First-principles data

Calculations on TlInP2Se6 (P-1) (on the r2SCAN+rVV10 structure) with CAM-B3LYP yield a theoretical band gap of 4.64 eV.